Computed values

[hybrid DFT (HSE06)] MgP2O6 in C2/c, monoclinic: calculated electronic band gap = 7.9 eV
[DFT (r2SCAN)] Cs4Pb2CoMnF12 in C2, monoclinic: calculated electronic band gap = 1.8 eV
[DFT (PBEsol)] La2CrMoO8 in C2, monoclinic, +3% uniaxial strain along [001], other dimensions held: calculated electronic band gap = 0.0 eV
[hybrid DFT (HSE06)] BaBiO2I in I4mm: calculated electronic band gap = 2.9 eV
[hybrid DFT (HSE06)] K3NiPd2O6 in C2/m, monoclinic: calculated electronic band gap = 0.7 eV
[hybrid DFT (HSE06)] RbAcF4 in P4/mmm, tetragonal: calculated electronic band gap = 8.4 eV
[DFT (PBEsol)] half-Heusler TiPdGe: calculated electronic band gap = 0.7 eV
[vdW-DF2] TiTaFeCo in F-43m: calculated electronic band gap = 0.0 eV
[hybrid DFT (HSE06)] Cs3In2I5 in C2/m, monoclinic: calculated electronic band gap = 3.2 eV
[HISS] Zr6C4NO in C2/m: calculated electronic band gap = 0.0 eV
[hybrid DFT (HSE06)] Tl2Te3O7 in P-1, triclinic: calculated electronic band gap = 3.5 eV
[hybrid DFT (HSE06)] ZrMo3Hf2Ta2C4N4 in C2/m, monoclinic: calculated electronic band gap = 0.0 eV
[hybrid DFT (HSE06)] ZnNb2Se4 in C2/m, monoclinic: calculated electronic band gap = 0.0 eV
[GW (G0W0 from r²SCAN)] Sb2OSe2 in C2/m, monoclinic: calculated electronic band gap = 1.6 eV
[r²SCANh] Al4N3P in P-43m (remark: doubtful): calculated electronic band gap = 0.7 eV
[hybrid DFT (HSE06)] ordered Zr0.75Ti0.25Fe2 in R3m, rhombohedral: calculated electronic band gap = 0.0 eV